Calculated properties

Hf2IrGe2 [P4/mbm] by r2SCAN meta-GGA => volume of the unit cell (10 atoms) 170.1 Å³
InGa2Al3AsP5 [#8] by r2SCAN meta-GGA => unit cell volume (Z = 2) 519.7 Å³
Fe(OH)Cl [#82] by r2SCAN meta-GGA => cell volume (32 atoms) 461.1 Å³
Nb2Cr3Mo4 [#164] by DFT (PBEsol) => unit cell volume 129.9 Å³, number of atoms in the cell 9
Cu3ScO6 [P-3m1] by r2SCAN meta-GGA => conventional cell volume 109.0 Å³, number of atoms in the cell 10, volume per atom 10.90 Å³
AlGaAs2 [Pmn21] by GFN1-xTB (tight binding) => volume of the conventional unit cell 182.3 Å³, number of formula units Z 2, volume per atom 22.79 Å³
Cs3La2SmS6 [#12] by r2SCAN+rVV10 => cell volume V 756.0 Å³, number of formula units Z 2
SrAl2ZrO6 [#123] by PET-MAD-S 1.6+D3(BJ) (machine-learned potential) => conventional cell volume (10 atoms) 99.47 Å³
Mg4Te3S [I-42m] by r2SCAN+rVV10 => volume of the conventional unit cell 484.5 Å³, number of formula units Z 2
Na2PbCuF6 [#14] by r2SCAN+U => volume of the conventional unit cell (20 atoms) 279.2 Å³
NiZn [#141] by r2SCAN meta-GGA => unit cell volume (8 atoms) 93.20 Å³
Rb2ScGaCl6 [#87] by r2SCAN+rVV10 => unit cell volume 579.0 Å³, number of atoms in the cell 20, volume per atom 28.95 Å³
InGa3P4 [#115] by GFN1-xTB (tight binding) => cell volume V 185.2 Å³, number of atoms in the cell 8, volume per atom 23.15 Å³
Ti2Co3Ga [#166] by r2SCAN meta-GGA => unit cell volume (hexagonal axes) 227.6 Å³, number of atoms in the cell 18
MgZnO2 [#26] by DFT-LDA => volume of the unit cell (8 atoms) 91.92 Å³, volume per atom 11.49 Å³
Cs4Ge2Cl4IBr3 [Amm2] by MACE-MPA-0 (machine-learned potential) => unit cell volume 1090 Å³, number of formula units Z 2
BaPd2GaSb [#129] by DFT (PBEsol) => volume of the conventional unit cell 221.4 Å³, number of formula units Z 2
NbFe2C2 [#2] by r2SCAN+rVV10 => volume of the unit cell 158.1 Å³, number of formula units Z 3
Ba8Gd4Cu12O27 [C2/m] by r2SCAN+U => unit cell volume (102 atoms) 1415 Å³
AlNbO4 [#115] by DFT (PBEsol) => volume of the conventional unit cell (Z = 1) 58.32 Å³
Zr5TlB8Bi [#187] by r2SCAN+rVV10 => cell volume (30 atoms) 400.8 Å³
Zr2AlN MAX phase by r2SCAN meta-GGA => volume of the unit cell (Z = 2) 131.1 Å³
FeB-type YCu by r2SCAN meta-GGA => volume of the conventional unit cell (Z = 4) 171.8 Å³
FeNi2Co2Pt4 [#8] by r2SCAN meta-GGA => unit cell volume (18 atoms) 236.8 Å³
TlCrS2 [#166] by HSE06 hybrid DFT => unit cell volume (hexagonal axes, 12 atoms) 249.5 Å³
CaGe2O5 [#2] by HSE06 hybrid DFT => volume of the unit cell 182.7 Å³, number of formula units Z 2
2H-WS2 [P63/mmc] by GFN1-xTB (tight binding) (remark: doubtful: it relaxed to a cell whose proportions differ from the given one's by over 8%) => unit cell volume 102.5 Å³, number of formula units Z 2
Cd5S4Se [#160] by r2SCAN meta-GGA => unit-cell volume (hexagonal axes) 781.5 Å³, number of formula units Z 3, volume per atom 26.05 Å³
SnGeSi2O8 [Immm] by DFT (PBEsol) => volume of the unit cell 223.4 Å³, number of formula units Z 2
LaNbMoAl4 [#119] by r2SCAN meta-GGA => unit cell volume (14 atoms) 262.6 Å³, volume per atom 18.76 Å³
CuAu-ordered Ga2PAs by AM05 => cell volume (4 atoms) 85.79 Å³
PtNi2 [#139] by DFT (PBE) => volume of the unit cell 75.76 Å³, number of formula units Z 2